Computed values

Formula & Space group & Theory & Adsorption energy of H by BEEF-vdW [eV] \\
\hline
(010)-oriented Ir$_3$PtSn$_4$ surface & Pmna, orthorhombic & BEEF-vdW, on RPBE's structures & -0.58 \\